Calculated properties

We ran PBEsol+D3(BJ) on Cs2CeI6 (P-3m1) and found that its conventional cell volume is 368.7 Å³ and its number of atoms in the cell is 9.

We ran HSE06 on yttrium scandium carbide (Y4Sc2C3) (C2/m) and found that its cell volume V is 383.1 Å³, its number of atoms in the cell is 18 and its volume per atom is 21.29 Å³.

We ran r²SCAN on cobalt vanadium germanide (Co2VGe) (P6_3/mmc) and found that its unit cell volume is 97.52 Å³ and its number of formula units Z is 2.

We ran r²SCAN+rVV10 on calcium lanthanum antimonide (Ca3La2Sb4) (P-3m1) and found that its volume of the conventional unit cell is 662.4 Å³ and its number of atoms in the cell is 18.

When potassium cerium actinium oxide (K4CeAc3O8) (R-3m) is calculated with r²SCAN+U, the cell volume (hexagonal axes) is 941.8 Å³ and the number of formula units Z is 3.

We ran PET-MAD-S 1.6 (machine-learned potential) on In2Ga3AlP6 (P3m1) and found that its unit cell volume (12 atoms) is 264.8 Å³.

We ran HSE06+D3(BJ) on VSnSSe3 (Cm) and found that its unit-cell volume (Z = 2) is 258.6 Å³ and its volume per atom is 21.55 Å³.

We ran r²SCAN on lanthanum rhodium silicide (LaRhSi) (P2_13) and found that its unit cell volume is 261.2 Å³, its number of atoms in the cell is 12 and its volume per atom is 21.77 Å³.

When hafnium zirconium niobium nitride (HfZr3NbN5) (I4mm) is calculated with r²SCAN, the unit cell volume (20 atoms) is 234.2 Å³.

When MgZn2CdTe4 (Pm) is calculated with HSE06, the volume of the conventional unit cell is 253.4 Å³ and the number of atoms in the cell is 8.

When CsYTe4 (P4/nbm) is calculated with r²SCAN+rVV10, the unit cell volume is 443.6 Å³ and the number of formula units Z is 2.

When tin disulfide (SnS2) (P-31c) is calculated with r²SCAN+rVV10, the unit cell volume (Z = 14) is 1023 Å³ and the volume per atom is 24.36 Å³.